{"formula": "orthorhombic K₄CuHgO₄", "sg": "Imma", "xc": "r2SCAN+rVV10", "remark": "the magnetic order is undecided", "magnetic moment [μB per formula unit]": 0.82}